First-principles data

Ga3In3As2Sb4 (space group C222, no. 21) | SevenNet-l3i5 (machine-learned potential) | unit cell volume (Z = 2) 596.3 Å³ | volume per atom 24.85 Å³
PdSr3Ca (space group I4mm, no. 107) | PET-MAD-S 1.6 (machine-learned potential) | unit cell volume 436.9 Å³ | number of formula units Z 2
orthorhombic tridymite (SiO2) (space group C2221) | non-SCC DFTB (tight binding) | cell volume 333.9 Å³ | number of formula units Z 8
NbCuK2Se4 (space group Fddd, no. 70) | r²SCAN | volume of the conventional unit cell 1882 Å³ | number of atoms in the cell 64
Ti2ZnMgO6 (space group R3, no. 146) | PET-OMat-S (machine-learned potential) | unit cell volume (hexagonal axes) 318.9 Å³ | number of atoms in the cell 30
SnFe3Si (space group P4/nmm, no. 129) | r²SCAN | unit cell volume (60 atoms) 874.8 Å³
cubic mercury telluride (space group F-43m, no. 216) | PBE+D4 | unit cell volume (Z = 4) 285.5 Å³
In4Al2Ba3 (space group C2/m, no. 12) | r²SCAN | conventional cell volume (Z = 2) 585.0 Å³ | volume per atom 32.50 Å³
In2Rh (space group Fm-3m, no. 225) | rSCAN | unit cell volume (12 atoms) 253.3 Å³
Pt4Ni4Fe (space group I4/mmm, no. 139) | PET-OMat-S (machine-learned potential) | unit cell volume 236.8 Å³ | number of formula units Z 2
RuSF3 (space group Cc, no. 9) | r²SCAN | unit-cell volume (20 atoms) 296.6 Å³
Zr3GeP (space group Cmcm, no. 63) | r²SCAN | unit-cell volume (Z = 4) 401.8 Å³
K3SI (space group R3) | PET-MAD-S 1.6 (machine-learned potential) | unit cell volume (hexagonal axes, 15 atoms) 646.8 Å³
Zr3Zn (space group Pm-3m) | r²SCAN | conventional cell volume (Z = 1) 81.80 Å³
CuAgRbCl5 (space group C2/c, no. 15) | r2SCAN+U+rVV10 | unit-cell volume (Z = 4) 827.5 Å³
InZnNiTi (space group F-43m, no. 216) | HSE06 | unit cell volume 241.6 Å³ | number of atoms in the cell 16 | volume per atom 15.10 Å³
Fe5Ti4Zr (space group P4/mmm, no. 123) | MACE-MPA-0 (machine-learned potential) | cell volume 135.1 Å³ | number of formula units Z 1
RhAs (rhodium monoarsenide) (space group P63/mmc, no. 194) | HSE06 | volume of the unit cell (4 atoms) 63.30 Å³
monoclinic NiP2 (space group C2/c) | PBE+U | unit cell volume 181.8 Å³ | number of atoms in the cell 12 | volume per atom 15.15 Å³
Mo7B2 (space group P-4m2, no. 115) | r²SCAN | volume of the unit cell 954.7 Å³ | number of atoms in the cell 72
AlCdCuS3 (space group Cm, no. 8) | r²SCAN | unit-cell volume 245.5 Å³ | number of atoms in the cell 12
Y2Li3As2P (space group R3m, no. 160) | r2SCAN+rVV10 | unit cell volume (hexagonal axes) 445.9 Å³ | number of atoms in the cell 24
V4AlLiO6 (space group C2, no. 5) | r2SCAN+U | unit cell volume 227.3 Å³ | number of atoms in the cell 24 | volume per atom 9.470 Å³
GaP (gallium phosphide) | r2SCAN+D3(BJ) | unit cell volume 162.4 Å³ | number of atoms in the cell 8